DFT results

| Compound | Space group | Method | Remark | Result |
|---|---|---|---|---|
| iridium tetrafluoride (IrF4) | Fdd2, #43 | r²SCAN and HSE06 | - | static relative permittivity 4 |
| Y2Pd2B2CN | P4mm, #99 | r2SCAN meta-GGA | metallic, and in good metals electrons carry most of the heat | bulk/shear modulus ratio 1.96; P-wave velocity VP 6.43 km/s; transverse sound velocity 3.55 km/s; Debye velocity 3.95 km/s; TD 497 K; minimal lattice thermal conductivity (k_min) 1.3 W/m-K |